Tb₆ScMg₂₂ (R3m, rhombohedral) / DFT (r2SCAN) / unit cell volume (hexagonal axes) 2175 Å³ / number of atoms in the cell 87
SrFe2Si2 (I4/mmm) / DFT (r2SCAN) / unit cell volume (Z = 2) 177.7 Å³ / volume per atom 17.77 Å³
TaPt (P4/nmm) / SCAN / unit-cell volume (Z = 2) 65.16 Å³
HfWSi (Fmmm, orthorhombic) / r²SCAN+SOC / unit-cell volume 384.4 Å³ / number of formula units Z 8
Ir₄Al₃Sn₃ (P2/m, monoclinic) / PET-OMat-S (machine-learned potential) / conventional cell volume 179.9 Å³ / number of formula units Z 1
Sr₄AuN₂I (R3̄m, rhombohedral) / DFT (r2SCAN) / conventional cell volume (hexagonal axes, Z = 3) 615.8 Å³
BaYAlO₄ (Imma, orthorhombic) / DFT-PBEsol / volume of the unit cell 405.5 Å³ / number of atoms in the cell 28
CaTiN₂ (Pmmn, orthorhombic) / DFT (r2SCAN) / volume of the conventional unit cell 106.8 Å³ / number of atoms in the cell 8 / volume per atom 13.35 Å³
chalcopyrite ZnSnAs₂ (I4̄2d, tetragonal) / PET-MAD-S 1.6 (machine-learned potential) / volume of the conventional unit cell (16 atoms) 405.0 Å³
BaSeF (Cmce, orthorhombic) / r²SCAN+rVV10 / unit-cell volume 605.0 Å³ / number of atoms in the cell 24
Ga₄Al₂P₃Bi₃ (P4̄m2, tetragonal) / DFT (LDA) / cell volume (12 atoms) 296.8 Å³ / volume per atom 24.73 Å³
rhombohedral PbZrO₃ (R3c, rhombohedral) / vdW-DF-cx / volume of the conventional unit cell (hexagonal axes) 426.6 Å³ / number of atoms in the cell 30